DFT results

When LaOS(111) [Cmce] with a MgAu(100) [Pm-3m] overlayer is calculated with r2SCAN+rVV10 with HSE06 band edges (remark: this method failed a lab check: a barrier's change between two metals on one substrate), the n-type barrier height is 1.04 eV and the p-type barrier height is 1.48 eV. When the Ba3GaO (001) surface [Pnma] (2 Ba termination above Ba) is calculated with r2SCAN+rVV10, the specific surface energy is 0.59 J/m². When BiCu2AlSe4 [I-42m] is calculated with r2SCAN+rVV10, the formation energy from the elements is -0.45 eV/atom. When CuZnF5 [C2/c] is calculated with DFT-r2SCAN, the formation energy relative to the convex hull is 41 meV per atom, the atomisation energy per atom is 3.41 eV/atom and the density ρ is 4.52 g/cc. We ran r2SCAN+rVV10 on Fm-3m Ni(100) on I41/amd YSi2(001) and found that its interface separation energy is 4.16 J/m², its shortest interatomic distance across the interface is 2.14 Å and its contact potential difference Φ(Ni) − Φ(YSi2) is 0.493 eV. When ScAsSe [P4/nmm] is calculated with DFT-r2SCAN, the net spin moment is 0.00 μB/atom. When n-type carriers in Pd3Ga7 [Im-3m] is calculated with r2SCAN with spin–orbit coupling (remark: The undoped crystal's own electrons and holes change the coefficient by 10 μV/K or more up to 10²¹ per cm³ at 300 K, up to 10²¹ at 600 K and up to 10²¹ at 900 K, and the second set's often at heavier doping and lower temperature too. Those values, of which some even have their sign reversed, hang on the overlap, and on giving electrons and holes the same relaxation time. HSE06 gives these bands no gap), the Seebeck coefficient at 900 K and a carrier concentration of 1e+18 cm⁻³ is 5 μV/K, the Seebeck coefficient at 900 K and a carrier concentration of 1e+19 cm⁻³ is 5 μV/K, the Seebeck coefficient at 900 K and a carrier concentration of 1e+20 cm⁻³ is 5 μV/K and the Seebeck coefficient at 900 K and a carrier concentration of 1e+21 cm⁻³ is 7 μV/K. We ran r2SCAN+rVV10 with HSE06 band edges on SiGe(110) [F-43m] on top of ZnSnP2(110) [I-42d] (remark: not checked against measurements) and found that its valence band lineup (SiGe measured from ZnSnP2) is 0.57 eV. We ran DFT-r2SCAN on ZrIr2Si2 [P4/nmm] and found that its formation energy from the elements is -1.01 eV/atom. When HfNbSn [I4/mmm] is calculated with DFT-r2SCAN, the Hf 5d orbital occupancy per atom is 3.1, the centre of gravity of the occupied Hf 5d states with respect to the Fermi energy is -1.87 eV, the Nb 4d orbital occupancy per atom is 4.3, the centre of gravity of the occupied Nb 4d states with respect to the Fermi energy is -1.83 eV, the Sn 5s orbital occupancy per atom is 1.2 and the centre of gravity of the occupied Sn 5s states with respect to the Fermi energy is -8.25 eV. When CdGe2Se [Pmn21] (start: r²SCAN, carriers: electrons) is calculated with G0W0 from r2SCAN, the smallest principal electron effective mass (G₀W₀) is 0.05 m_e, the largest principal electron effective mass (G₀W₀) is 0.07 m_e, the assured conduction-band density of states effective mass in the G0W0 approximation is 0.06 m_e, the G0W0 Fermi surface complexity factor for electrons is 0.9 and the assured electron Fermi-surface complexity factor Nv*K* at the G₀W₀ level is 0.9. When HfRuRhGe [I-4m2] is calculated with DFT-r2SCAN, the imaginary part of the interband dielectric function at 0.5 eV is 4.2, the imaginary part of the interband dielectric function at 0.75 eV is 3.5, the imaginary part of the interband dielectric function at 1 eV is 5.4, the imaginary part of the interband dielectric function at 1.25 eV is 11, the imaginary part of the interband dielectric function at 1.5 eV is 13 and the imaginary part of the interband dielectric function at 2 eV is 18. We ran DFT-HSE06 on Nb3Ru [Immm] (remark: without LO-TO splitting) and found that its highest-frequency Γ mode without LO–TO splitting is 268 cm-1. We ran DFT-r2SCAN on Ti4CuC3 [P63/mmc] and found that its imaginary part of the interband dielectric function at 3 eV is 14 and its imaginary part of the interband dielectric function at 5 eV is 9.5. When CoTa2Se5 [Cmcm] is calculated with r2SCAN+rVV10, the minimum Co–Se interatomic distance is 2.34 Å and the minimum Ta–Se interatomic distance is 2.55 Å. When Sr3SnS4 [Pmm2] is calculated with r2SCAN+rVV10, the C44 is 18.0 GPa, the C55 is 49.8 GPa and the C66 is 21.1 GPa.